At the r²SCAN level, rhombohedral Al$_{6}$C$_{3}$N$_{2}$ in R$\bar{3}$m shows a magnetic moment of 0.00 μB/formula unit.
At the HSE06 level, tetragonal EuCoGe$_{3}$ in I4mm (remark: other calculations of this phase find no net moment) shows a total spin moment of 6.70 μB per formula unit.
At the PBE level, trigonal Y$_{2}$Zr$_{2}$Te$_{5}$ in P$\bar{3}$m1 shows a net moment per formula unit of 0.00 μB.
At the r2SCAN+rVV10 level, C4H12Cl2CoN20 in P4nc shows a magnetic moment of 0.00 μB per formula unit.
According to r²SCAN, LiBaRhF6 in F-43m has a total magnetic moment per formula unit of 0.00 μB.
At the r²SCAN level, K2CoF6 in Fm-3m shows a magnetic moment of 5.00 μB per formula unit.
At the r2SCAN+rVV10 level, orthorhombic CsFeSe$_{2}$ in Immm shows a magnetic moment of 0.00 μB/formula unit.
At the HSE06 level, monoclinic AgV$_{3}$O$_{8}$ in P2$_{1}$/m shows a magnetic moment per formula unit of 0.00 μB.
At the r2SCAN+U level, triclinic YFeW$_{2}$O$_{8}$ in P$\bar{1}$ (remark: the magnetic order is undecided) shows a total spin moment of 3.0 μB per formula unit.
According to r2SCAN+rVV10, tetragonal NaZn$_{2}$GaSe$_{4}$ in I$\bar{4}$ has a magnetic moment per formula unit of 0.00 μB.
At the rVV10+SOC level, rhombohedral MoHf$_{2}$S$_{6}$ in R$\bar{3}$ (remark: another spin order may be lower) shows a magnetic moment per formula unit of 1.99 μB.
According to PBEsol, rhombohedral Co$_{4}$Ag$_{3}$ in R$\bar{3}$m (remark: another spin order may be lower) has a total spin moment of 6.71 μB/formula unit.
At the PBEsol level, hexagonal EuAg$_{2}$Au$_{3}$ in P6/mmm (remark: another spin order may be lower) shows a net moment of 7.00 μB/formula unit.
At the PBE level, monoclinic Eu$_{2}$AlF$_{7}$ in P2$_{1}$/c shows a net magnetic moment per formula unit of 14.0 μB.
According to rev-vdW-DF2, tetragonal ZrSiSe in P4/nmm has a magnetic moment of 0.00 μB/formula unit.
At the r²SCAN level, orthorhombic GaAsO$_{4}$ in Pna2$_{1}$ shows a net moment per formula unit of 0.00 μB.